Within r2SCAN+rVV10, As-Se-S glass (35 at.% Se and 20 at.% S, balance As) (remark: a learned potential made the glass) is found to have an optical dielectric constant of 7.91 and a static dielectric constant κ of 11.4. Al-Hf-Si-O glass (cation ratio Al:Hf:Si = 68:19:13) was studied in r2SCAN+rVV10 (remark: a learned potential made the glass), where its optical dielectric constant equals 3.00 and its static dielectric constant κ equals 9.15. Si-Mg-B-O glass (cation ratio Si:Mg:B = 63:24:13) was studied in r2SCAN+rVV10 (remark: a learned potential made the glass), where its optical dielectric constant equals 2.28 and its static dielectric constant κ equals 4.89. Within r2SCAN+rVV10, (Hf$_{0.55}$Si$_{0.45}$)O$_{2}$ glass (remark: a learned potential made the glass) is found to have an optical dielectric constant of 3.21 and a static dielectric constant κ of 9.96. Within r2SCAN+rVV10, Ti-Pb-O glass (cation ratio Ti:Pb = 92:8) (remark: a learned potential made the glass) is found to have an optical dielectric constant of 5.62 and a static dielectric constant κ of 34.3. Within r2SCAN+rVV10, In-Al-Zn-O glass (cation ratio In:Al:Zn = 80:13:7) (remark: a learned potential made the glass) is found to have an optical dielectric constant of 4.33 and a static dielectric constant κ of 15.7. Within r2SCAN+rVV10, ITZO glass (Zn:Sn:In = 42:37:21) (remark: a learned potential made the glass) is found to have an optical dielectric constant of 4.35 and a static dielectric constant κ of 15.3. amorphous Al31Ti24B23Si22 oxide was studied in r2SCAN+rVV10 (remark: a learned potential made the glass), where its optical dielectric constant equals 2.90 and its static dielectric constant κ equals 7.38. Zn-In-Zr-O glass (cation ratio Zn:In:Zr = 64:22:14) was studied in r2SCAN+rVV10 (remark: a learned potential made the glass), where its optical dielectric constant equals 4.37 and its static dielectric constant κ equals 17.0. Si-Nb-Ge-O glass (cation ratio Si:Nb:Ge = 42:32:26) was studied in r2SCAN+rVV10 (remark: a learned potential made the glass; the cells have voids), where its optical dielectric constant equals 2.86 and its static dielectric constant κ equals 7.63. Within r2SCAN+rVV10, amorphous Al54Y31Si15 oxide (remark: a learned potential made the glass) is found to have an optical dielectric constant of 3.06 and a static dielectric constant κ of 10.4. Within r2SCAN+rVV10, AsS glass (remark: a learned potential made the glass) is found to have an optical dielectric constant of 7.00 and a static dielectric constant κ of 9.39. amorphous Ge13S49Se27Te11 was studied in r2SCAN+rVV10 (remark: a learned potential made the glass), where its optical dielectric constant equals 6.35 and its static dielectric constant κ equals 8.18. amorphous Al46La36Hf18 oxide was studied in r2SCAN+rVV10 (remark: a learned potential made the glass), where its optical dielectric constant equals 3.60 and its static dielectric constant κ equals 16.3. Zr$_{31.7}$Ba$_{5.6}$O$_{50.2}$N$_{12.5}$ glass was studied in r2SCAN+rVV10 (remark: a learned potential made the glass), where its optical dielectric constant equals 5.10 and its static dielectric constant κ equals 25.4. Within r2SCAN+rVV10, S-Si-Ge glass (36 at.% Si and 14 at.% Ge, balance S) (remark: a learned potential made the glass) is found to have an optical dielectric constant of 6.15 and a static dielectric constant κ of 8.66. Sn-Al-Zn-O glass (cation ratio Sn:Al:Zn = 54:24:22) was studied in r2SCAN+rVV10 (remark: a learned potential made the glass), where its optical dielectric constant equals 3.90 and its static dielectric constant κ equals 13.9. Si$_{19.6}$Y$_{12}$Al$_{8.4}$O$_{40.8}$N$_{19.2}$ glass was studied in r2SCAN+rVV10 (remark: a learned potential made the glass), where its optical dielectric constant equals 3.45 and its static dielectric constant κ equals 10.7. Within r2SCAN+rVV10, amorphous Ge32As20Se28Te20 (remark: a learned potential made the glass) is found to have an optical dielectric constant of 12.3 and a static dielectric constant κ of 18.5. Within r2SCAN+rVV10, Si-B-O glass (cation ratio Si:B = 72:28) (remark: a learned potential made the glass; the cells have voids) is found to have an optical dielectric constant of 2.13 and a static dielectric constant κ of 3.65. Within r2SCAN+rVV10, Ta-Nb-Bi-O glass (cation ratio Ta:Nb:Bi = 56:30:14) (remark: a learned potential made the glass) is found to have an optical dielectric constant of 4.51 and a static dielectric constant κ of 23.1. Within r2SCAN+rVV10, Si-B-O glass (cation ratio Si:B = 69:31) (remark: a learned potential made the glass) is found to have an optical dielectric constant of 2.15 and a static dielectric constant κ of 3.66. Se-As-Te-Ge glass (20 at.% As, 20 at.% Te and 15 at.% Ge, balance Se) was studied in r2SCAN+rVV10 (remark: a learned potential made the glass), where its optical dielectric constant equals 8.65 and its static dielectric constant κ equals 13.0. amorphous Si63Al37 oxynitride with 19% N was studied in r2SCAN+rVV10 (remark: a learned potential made the glass), where its optical dielectric constant equals 2.70 and its static dielectric constant κ equals 6.41. Within r2SCAN+rVV10, Si$_{0.214}$B$_{0.243}$N$_{0.543}$:H glass (30 at.% H, ρ = 2.367 g/cm³) (remark: a learned potential made the glass) is found to have an optical dielectric constant of 3.92 and a static dielectric constant κ of 7.12. Within r2SCAN+rVV10, Si$_{28.8}$Y$_{11.2}$O$_{31.2}$N$_{28.8}$ glass (remark: a learned potential made the glass) is found to have an optical dielectric constant of 3.67 and a static dielectric constant κ of 10.7. Within r2SCAN+rVV10, Se-Ge-Sb-Te glass (25 at.% Ge, 14 at.% Sb and 6 at.% Te, balance Se) (remark: a learned potential made the glass) is found to have an optical dielectric constant of 9.16 and a static dielectric constant κ of 20.3. ZTO glass (Zn:Sn = 58:42) was studied in r2SCAN+rVV10 (remark: a learned potential made the glass), where its optical dielectric constant equals 4.29 and its static dielectric constant κ equals 14.7.